Computed values

ZnGa2GeN4 (I-42m); r2SCAN+rVV10; density ρ: 6.14 g cm⁻³; energy relative to competing phases: 5 meV/atom; cohesive energy of the solid: 4.42 eV atom⁻¹